CaCuN (space group P42/mmc); r2SCAN meta-GGA; cell volume V 90.66 Å³; number of formula units Z 2
trigonal LaO6PtSb (space group P312); r2SCAN meta-GGA; cell volume V 125.5 Å³; number of formula units Z 1
cubic Pt (space group Fm-3m); DFT-LDA; cell volume V (4 atoms) 59.41 Å³
hexagonal BOs; r2SCAN meta-GGA; cell volume V (Z = 1) 20.62 Å³
B1 CaS; PET-OMat-S (machine-learned potential); cell volume V (8 atoms) 186.8 Å³; volume per atom 23.35 Å³
hexagonal C2SiZr (space group P6_3mc); PET-OMAD-S+D3(BJ) (machine-learned potential); cell volume V (Z = 2) 103.6 Å³
monoclinic C4Cl4N8O8 (space group P2_1/c); r²SCAN+rVV10; cell volume V 661.4 Å³; number of atoms in the cell 48; volume per atom 13.78 Å³
tetragonal In12Ir5 (space group P4/mmm); r2SCAN meta-GGA; cell volume V 378.1 Å³; number of formula units Z 1
tetragonal HfO8V2Zr (space group P422); PET-OMat-S (machine-learned potential); cell volume V 127.6 Å³; number of formula units Z 1
LuNbS4 (space group P2/c); HSE06 hybrid DFT; cell volume V 253.3 Å³; number of atoms in the cell 12; volume per atom 21.11 Å³
monoclinic ClFO6S2Sc2 (space group Pm); DFT (PBEsol); cell volume V 191.8 Å³; number of atoms in the cell 12
cubic AlGa7N8 (space group F-43m); SevenNet-l3i5 (machine-learned potential); cell volume V 743.0 Å³; number of formula units Z 4
cubic Cd3V (space group Pm-3m); LAK; cell volume V (4 atoms) 86.40 Å³
orthorhombic CaLaPt2Si4 (space group Amm2); DFT (PBEsol); cell volume V 301.0 Å³; number of formula units Z 2; volume per atom 18.81 Å³
cubic F6Na2PbZn (space group Fm-3m); r2SCAN meta-GGA; cell volume V (Z = 4) 665.7 Å³
orthorhombic LaMgRu (space group Cmce); r2SCAN meta-GGA; cell volume V (24 atoms) 578.2 Å³
rhombohedral PtRh2Sn (space group R-3m); r2SCAN meta-GGA; cell volume V (hexagonal axes, 72 atoms) 1117 Å³
trigonal ordered Sc0.25Al0.75N (space group P3m1); SevenNet-0+D3(BJ) (machine-learned potential); cell volume V (8 atoms) 90.38 Å³
rhombohedral AlW3Zr2 (space group R-3m); BEEF-vdW; cell volume V (hexagonal axes, 18 atoms) 330.4 Å³
InAl2P2Sb (space group Imm2); DFT (PBEsol); cell volume V 295.0 Å³; number of formula units Z 2; volume per atom 24.59 Å³
tetragonal C12H10Br2Te (space group I4_1); r²SCAN+rVV10; cell volume V (Z = 4) 1219 Å³
Ca2IrRh3 (space group R-3m); r2SCAN meta-GGA; cell volume V (hexagonal axes) 318.8 Å³; number of atoms in the cell 18
rhombohedral Sb2Se2Te (space group R3m); rev-vdW-DF2; cell volume V (hexagonal axes, Z = 3) 433.1 Å³; volume per atom 28.88 Å³
Rh3BeH (space group P4/mmm); DFT (PBEsol); cell volume V (5 atoms) 50.35 Å³